DFT results

| formula | symmetry | case | functional | result |
|---|---|---|---|---|
| Ir2Co4Ni | Imm2, #44 | - | r2SCAN | density of states within about 0.4 eV of the Fermi level 1.053 states/eV per atom; spin polarisation near the Fermi level -47.67 %; largest spin moment on one atom 2.047 μB |
| CaLaFe2O6 | Pmn21 | - | PBEsol | density of states within about 0.4 eV of the Fermi level 0.429 states/eV per atom; spin polarisation near the Fermi level -57.34 %; largest spin moment on one atom 2.681 μB |
| Zr6MnSn2 | P-62m, #189 | - | optPBE-vdW | density of states within about 0.4 eV of the Fermi level 1.083 states/eV per atom |
| Nb3VN4 | P3m1, #156 | v(N)[0] defect (site 3 of 4), 32-atom cell | r2SCAN | density of states within about 0.4 eV of the Fermi level 0.536 states/eV per atom |